Simulation summary

LiHoW2O8 (P2/c, no. 13)
functional: DFT (r2SCAN)
remark: 4f levels left out
E_hull: 0.0 meV atom⁻¹
ρ: 7.68 g/cm3
formation energy per atom including spin-orbit coupling: -2.740 eV atom⁻¹

BaMnFeF7 (C2/c, no. 15)
functional: r2SCAN+U
E_hull: 0.0 meV atom⁻¹
ρ: 4.68 g/cm3

Rb2PtCl4 (rubidium tetrachloroplatinate) (P4/mmm, no. 123)
functional: r2SCAN+rVV10
E_hull: 28 meV atom⁻¹
cohesive energy of the solid: 3.49 eV atom⁻¹
ρ: 3.86 g/cm3
formation energy per atom including spin-orbit coupling: -1.617 eV atom⁻¹

Na3Ga(PO4)2 (P-1, no. 2)
functional: DFT (r2SCAN)
E_hull: 0.0 meV atom⁻¹
cohesive energy of the solid: 4.93 eV atom⁻¹
ρ: 3.22 g/cm3

C9H9BN6O3 (P6_3/m, no. 176)
functional: r2SCAN+rVV10
E_hull: 195 meV atom⁻¹
cohesive energy of the solid: 5.14 eV atom⁻¹
ρ: 1.62 g/cm3

KSr2NpCl8 (P2/m)
functional: r2SCAN+U
E_hull: 69 meV atom⁻¹
ρ: 3.06 g/cm3

Cs3Pr2NdSe6 (C2/m, no. 12)
functional: r2SCAN+rVV10
remark: 4f levels left out
E_hull: 2 meV atom⁻¹
ρ: 5.20 g/cm3

CuSeO3 (copper selenite) (Pbca, no. 61)
functional: DFT (r2SCAN)
E_hull: 0.0 meV atom⁻¹
cohesive energy of the solid: 3.78 eV atom⁻¹
ρ: 4.93 g/cm3